Compound & Symmetry & Method & Remark & Result \\
\hline
Bi$_{2}$Sb$_{2}$Se$_{3}$Te$_{3}$ & Pm & MACE-MPA-0+D3(BJ) (machine-learned potential) & - & volume of the conventional unit cell 300.6 Å³; number of atoms in the cell 10; volume per atom 30.06 Å³ \\
rock-salt tantalum carbide & Fm-3m & LDA & - & volume of the conventional unit cell 86.62 Å³; number of formula units Z 4 \\
K$_{3}$Bi(PO$_{4}$)$_{2}$ & P2$_{1}$/m & r2SCAN & - & volume of the conventional unit cell 402.4 Å³; number of formula units Z 2; volume per atom 14.37 Å³ \\
yttrium nickel phosphide (YNi$_{3}$P$_{2}$) & P6/mmm & r2SCAN & - & volume of the conventional unit cell 80.82 Å³; number of formula units Z 1 \\
gold indium antimonide (AuInSb$_{2}$) & P4/mmm & MS2 & - & volume of the conventional unit cell (Z = 1) 95.84 Å³ \\
gallium aluminum oxide (GaAlO$_{3}$) & R3c & HSE06 & - & volume of the conventional unit cell (hexagonal axes) 270.3 Å³; number of atoms in the cell 30 \\
Cu$_{2}$SbAsS$_{8}$ & C2 & r2SCAN+D3(BJ) & - & volume of the conventional unit cell 595.2 Å³; number of atoms in the cell 24 \\
tungsten molybdenum carbide (WMo$_{2}$C$_{3}$) & R32 & r2SCAN & - & volume of the conventional unit cell (hexagonal axes, 18 atoms) 186.5 Å³ \\
Sc$_{2}$B$_{2}$O$_{5}$F$_{2}$ & Cmmm & r2SCAN & - & volume of the conventional unit cell (22 atoms) 266.6 Å³ \\
Ca5Pd2 & C2/c & r2SCAN & - & volume of the conventional unit cell 842.5 Å³; number of formula units Z 4; volume per atom 30.09 Å³ \\
terbium cadmium sulfide (Tb$_{2}$CdS$_{4}$) & Pnma & r2SCAN & - & volume of the conventional unit cell 711.5 Å³; number of atoms in the cell 28 \\
Ba2HfO4 & I4/mmm & r2SCANh & - & volume of the conventional unit cell 233.0 Å³; number of formula units Z 2 \\
kagome Fe3Sn2 & R-3m & HSE06+D3 & - & volume of the conventional unit cell (hexagonal axes) 490.5 Å³; number of atoms in the cell 30; volume per atom 16.35 Å³ \\
Ti4Ta2Au3C3 & C2/c & r2SCAN & - & volume of the conventional unit cell 678.7 Å³; number of formula units Z 4; volume per atom 14.14 Å³ \\
indium aluminum oxide (InAl$_{3}$O$_{6}$) & Cm & r2SCAN & - & volume of the conventional unit cell 210.9 Å³; number of formula units Z 2 \\
SnGe & P21 & PBEsol & - & volume of the conventional unit cell 299.6 Å³; number of formula units Z 6 \\
CoRh$_{6}$Pd intermetallic & P4/mmm & r2SCAN & doubtful & volume of the conventional unit cell (8 atoms) 108.8 Å³; volume per atom 13.61 Å³ \\
Ag$_{8}$Al intermetallic & I4/mmm & HISS & - & volume of the conventional unit cell 313.1 Å³; number of formula units Z 2 \\
Sc$_{3}$Am(BO$_{3}$)$_{4}$ & C2 & r2SCAN & - & volume of the conventional unit cell 438.4 Å³; number of atoms in the cell 40 \\
Bi$_{2}$Se$_{3}$ (bismuth(III) selenide) & Pnma & PBEsol & - & volume of the conventional unit cell (20 atoms) 548.4 Å³ \\
BaPbCrNbO$_{6}$ & F-43m & PET-OMat-S (machine-learned potential) & - & volume of the conventional unit cell (Z = 4) 534.1 Å³ \\
IrS (iridium monosulfide) & P4$_{2}$/mmc & r2SCAN+rVV10 & - & volume of the conventional unit cell 67.24 Å³; number of formula units Z 2 \\
NbCd & Pmma & SevenNet-l3i5 (machine-learned potential) & - & volume of the conventional unit cell (4 atoms) 76.47 Å³; volume per atom 19.12 Å³ \\
ZrTa2N3 & C2/m & MACE-MPA-0 (machine-learned potential) & - & volume of the conventional unit cell 274.4 Å³; number of atoms in the cell 24 \\
Ca3IrAl3Si2 & P-62m & OFR2 & - & volume of the conventional unit cell 175.6 Å³; number of formula units Z 1 \\
Mg$_{4}$Sn$_{3}$GeAs$_{8}$ & P1 & PET-OMat-S (machine-learned potential) & - & volume of the conventional unit cell 446.2 Å³; number of formula units Z 1 \\
NaAgClBr & R3m & PBEsol & - & volume of the conventional unit cell (hexagonal axes, 12 atoms) 272.5 Å³ \\
barium tin oxide (Ba$_{2}$Sn$_{3}$O$_{8}$) & C2/m & HSE06 & - & volume of the conventional unit cell (26 atoms) 419.2 Å³ \\
cubic perovskite CsCaCl3 & Pm-3m & PBE & - & volume of the conventional unit cell (Z = 1) 163.2 Å³ \\
tin platinum sulfide (SnPtS$_{4}$) & P2/m & PBE+D3(BJ) & - & volume of the conventional unit cell 120.2 Å³; number of formula units Z 1 \\
SrSc2NbO6 & R32 & r2SCAN & - & volume of the conventional unit cell (hexagonal axes) 382.5 Å³; number of formula units Z 3 \\
NbMo intermetallic & Pm-3m & AM05 & - & volume of the conventional unit cell 32.67 Å³; number of atoms in the cell 2 \\